[PBEsol] tetragonal Ca2Ba2P2O (I4/mmm): cell volume = 349.3 Å³, number of formula units Z = 2